Ca4N2BrI (No. 166) / PET-MAD-S 1.6 (machine-learned potential) / cell volume V (hexagonal axes): 517.6 Å³ / number of atoms in the cell: 24
NbInO2 (No. 166) / DFT (PBE) / unit cell volume (hexagonal axes): 186.3 Å³ / number of formula units Z: 3
Pd2NpSi2 (No. 139) / PET-OMat-S (machine-learned potential) (remark: not the ground state) / unit cell volume (Z = 2): 171.4 Å³
Au8Ge (No. 139) / DFT (r2SCAN) / volume of the conventional unit cell: 317.4 Å³ / number of atoms in the cell: 18 / volume per atom: 17.63 Å³
Sn3Si2 (No. 44) / HISS / volume of the unit cell (20 atoms): 560.5 Å³ / volume per atom: 28.03 Å³
C20H28CoN4O12 (No. 2) / r²SCAN+rVV10 / cell volume V (65 atoms): 564.9 Å³
CuPt5PdCo4Fe (No. 6) / EAM (force field) / cell volume V: 154.6 Å³ / number of formula units Z: 1
InAuCo (No. 74) / OFR2 / cell volume (Z = 4): 213.4 Å³
ZrSrF6 (No. 225) / r²SCAN0 / volume of the unit cell (32 atoms): 689.9 Å³ / volume per atom: 21.56 Å³
VSe2 (P-3m1) / DFT (LDA) / unit cell volume (Z = 1): 54.42 Å³
Al2GaN3 (No. 12) / r²SCAN+D3(BJ) / unit cell volume (Z = 4): 204.8 Å³
CaC2 (Cmcm) / DFT (LDA) / conventional cell volume: 146.8 Å³ / number of formula units Z: 4
HgMn4O8 (No. 12) / MACE-MPA-0 (machine-learned potential) (remark: doubtful) / conventional cell volume (Z = 2): 546.0 Å³
TaBiSrBaO6 (No. 146) / r²SCAN+D3(BJ)-ATM / unit-cell volume (hexagonal axes, Z = 3): 457.6 Å³
Nb2ScLaO8 (No. 8) / optB88-vdW / unit cell volume (24 atoms): 323.3 Å³
HfBaSb2O8 (No. 164) / DFT (PBEsol) / cell volume V: 212.2 Å³ / number of atoms in the cell: 12